tetragonal Tl₂MnGeTe₄ [I4̄2m, #121] | r²SCAN+rVV10 | volume of the unit cell 496.0 Å³ | number of formula units Z 2
In2Si2O7 [P21/m] | PBEsol | volume of the unit cell 259.9 Å³ | number of atoms in the cell 22 | volume per atom 11.82 Å³
orthorhombic germanium(IV) oxide (GeO₂) [Pnma, #62] | SevenNet-l3i5 (machine-learned potential) | volume of the unit cell 127.1 Å³ | number of formula units Z 4
trigonal GeSi₇ [P3m1, #156] | LDA | volume of the unit cell 160.1 Å³ | number of atoms in the cell 8 | volume per atom 20.02 Å³